Calculated properties

Calculations on rhombohedral Rb2CaP2O6 (space group R-3m) (T = 300 K) with r2SCAN yield a cubic force at classical thermal amplitudes (% of harmonic) of 15, a percent 4-phonon contribution to τ⁻¹ of heat-carrying phonons of 24 and an off-diagonal contribution to lattice thermal conductivity in percent of 10.
With r2SCAN, we obtain for Zr4Ta2Si5 (space group C2/m) an avg. distance from Si to its 6 NNs of 2.615 angstrom.